Computed values

Task: estimate the r²SCAN result for ThCoSi3 in I4mm.
Answer: computed band gap 0.0 eV

Task: estimate the HSE06 result for digallium tritelluride (Ga2Te3) in P42/mnm.
Answer: computed band gap 0.7 eV
Experimentally, Ga2Te3 (sphalerite, F-43m) has a band gap of 1.35 eV (298 K).